r2SCAN run on Mo3B2 in P4/mbm, calculated at 600 K finished: median free path (heat carriers) = 32 nm, median speed (heat carriers) = 2.6 km/s, median lifetime (heat carriers) = 13 ps
r2SCAN+rVV10 run on Au3TaTe4 in P-43m, calculated at 300 K finished: median free path (heat carriers) = 98 nm, median speed (heat carriers) = 1.2 km/s, median lifetime (heat carriers) = 71 ps
r2SCAN run on MgIn2O4 in P4122, calculated at 600 K finished: median free path (heat carriers) = 98 nm, median speed (heat carriers) = 3.3 km/s, median lifetime (heat carriers) = 22 ps
r2SCAN+rVV10 run on MnTe2S6 in C2/m, calculated at 600 K finished: median free path (heat carriers) = 10 nm, median speed (heat carriers) = 2.4 km/s, median lifetime (heat carriers) = 3.7 ps
r2SCAN run on La2H4S in R-3m, calculated at 600 K finished: median free path (heat carriers) = 17 nm, median speed (heat carriers) = 2.8 km/s, median lifetime (heat carriers) = 6.0 ps
r2SCAN run on CuAl2CrTi2S8 in Cm, at 600 K finished: median free path (heat carriers) = 62 nm, median speed (heat carriers) = 3.5 km/s, median lifetime (heat carriers) = 15 ps
r2SCAN run on Y6TeO12 in R-3, calculated at 300 K finished: median free path (heat carriers) = 49 nm, median speed (heat carriers) = 3.5 km/s, median lifetime (heat carriers) = 12 ps
r2SCAN+rVV10 run on CuInTeS in I212121, at 300 K finished: median free path (heat carriers) = 100 nm, median speed (heat carriers) = 1.9 km/s, median lifetime (heat carriers) = 46 ps